Simulation summary

Within vdW-DF-cx, Au$_6$LiAg in Cmmm is found to have a volume of the unit cell (Z = 2) of 271.8 Å³.
V$_2$Pt$_3$Zn in P4/mmm was studied in SevenNet-0 (machine-learned potential), where its volume of the unit cell equals 87.51 Å³ and its number of formula units Z equals 1.
CoNiSn$_2$ in P2$_1$/m was studied in HSE, where its volume of the unit cell (8 atoms) equals 128.4 Å³.
Within r2SCAN0, Cs$_2$LiAl$_3$F$_{12}$ in R-3m is found to have a volume of the unit cell (hexagonal axes) of 723.6 Å³ and a number of atoms in the cell of 54.
Y$_4$N$_2$Po$_3$ in C2/m was studied in r²SCAN, where its volume of the unit cell (18 atoms) equals 487.1 Å³.
Sr$_4$Pd$_5$Zn$_3$ in P-6m2 was studied in r²SCAN, where its volume of the unit cell equals 286.3 Å³ and its number of formula units Z equals 1.
Within MACE-MPA-0 (machine-learned potential), Hf2PbSiO8 in Cmm2 is found to have a volume of the unit cell (Z = 2) of 285.1 Å³ and a volume per atom of 11.88 Å³.
CsCu$_2$TcCl$_8$ in C2/m was studied in r2SCAN+rVV10, where its volume of the unit cell (24 atoms) equals 633.4 Å³.